{"formula": "La2Pd4AgSb3", "sg": "P-4m2", "xc": "r2SCAN meta-GGA", "ΔE_hull [meV/atom]": 13, "atomisation energy per atom [eV/atom]": 4.37, "N(EF) [per eV per atom]": 0.33, "bare Sommerfeld coefficient [mJ/(mol K²)]": 7.8, "crystal density [g/cm3]": 8.75, "ΔHf (incl. SOC) [eV/atom]": -0.892}